## Ag2MgSnS4 (space group P-42m), Mg on Ag's site, in the growth that favours it most
r2SCAN with HSE06 band edges results
remark: further charges may be stable
formation energy with Fermi level in mid gap: 0.27 eV

## trigonal magnesium chloride (0001) with a rhombohedral Bi$_{4}$Se$_{3}$ (0001) overlayer
r2SCAN+rVV10 with HSE06 band edges results
remark: this method failed a lab check: a barrier's change between two metals on one substrate
electron barrier: 2.08 eV
hole barrier: 4.92 eV

## BaZnTiSe$_{4}$ (barium zinc titanium selenide) (space group #125)
PBEsol results
lowest optical phonon at the zone centre (negative if imaginary): 21.10 cm⁻¹
mean electronic relative permittivity: 6.309
long-wavelength refractive index (mean over directions): 2.512
birefringence (extraordinary less ordinary index): 0.104

## AlGeO$_{x}$ glass (Al:Ge = 50:50)
r2SCAN+rVV10 results
remark: a learned potential made the glass
density: 3.84 g/cm³

## C$_{9}$H$_{14}$O$_{4}$S (space group #2)
r2SCAN+rVV10 results
energy above hull: 199 meV/atom
cohesive energy: 4.49 eV/atom
density: 1.52 g/cm³

## intermetallic Co$_{2}$NiPd (space group #123)
r2SCAN results
density: 9.87 g/cm³
cohesive energy: 4.51 eV/atom
states at Fermi level: 0.691 per eV per atom

## AsSeI (space group #12)
rVV10 results
computed band gap: 0.92 eV

## CaMnAs$_{2}$O$_{7}$ (space group #14)
r2SCAN+U results
shear modulus: 31.1 GPa
Young's modulus: 81.3 GPa
Poisson ratio: 0.31
density: 3.89 g/cm³
hydrostatic bulk modulus: 67.5 GPa
universal anisotropy index: 2.1

## intermetallic TiCd$_{2}$ (space group #191), double counting: fixed, bands: r2scan, kelvin: 600
r2SCAN+DMFT at 600 K with a fixed double counting, paramagnetic results
paramagnet's gap by DMFT: 0.0 eV
mass enhancement by DMFT: 1.46
electronic heat capacity coefficient γ by DMFT, per formula unit: 10.7 mJ/(mol K²)
paramagnet's largest lasting local moment along one axis by DMFT: 0.56 μB
largest instantaneous local moment along one axis by DMFT: 1.84 μB

## Ag$_{2}$Al$_{2}$S$_{2}$TeSe (space group #1), P1 order with 58% unlike pairs
PET-OMat-S (machine-learned potential) results
formation energy: -0.55 eV per atom

## Cu2MnCl6 (space group P21/c)
r2SCAN+U results
energy above hull: 69 meV/atom
density: 3.40 g/cm³

## Ga$_{2}$Ge$_{2}$O$_{7}$ (space group #14), hole transport
HSE06+SOC results
Seebeck coefficient at 300 K (doping 1e+18 per cm³): 780 μV/K
Seebeck coefficient at 300 K (doping 1e+19 per cm³): 582 μV/K
Seebeck coefficient at 300 K (doping 1e+20 per cm³): 384 μV/K
Seebeck coefficient at 300 K (doping 1e+21 per cm³): 189 μV/K

## intermetallic ZrNiAl (space group #194)
r2SCAN results
volume: 15.8 Å³ per atom

## ZnGa$_{2}$SiAsP$_{3}$ (space group #8)
HSE06 results
highest zone-centre vibration of the computed cell: 479.0 cm⁻¹
energy of mixing from ZnGa2SiAs4 and ZnGa2SiP4 in the I-42m structure: 4.383 meV/atom

## intermetallic Sc$_{5}$Fe$_{4}$Pd (space group #123)
r2SCAN results
density: 5.363 g/cm³
mean distance to the nearest neighbour: 2.760 Å
lattice constant a: 3.339 Å
lattice constant c: 15.40 Å
mean distance from the Fe site to its 8 nearest neighbours: 2.780 Å

## SrCaMo$_{2}$O$_{8}$ (strontium calcium molybdenum oxide) (space group #82)
HSE06+BSE results
binding energy of the lowest direct exciton: 1.628 eV
energy of the lowest bright exciton: 3.807 eV
reflectance at 589 nm: 12.11 %
refractive index at 589 nm: 2.067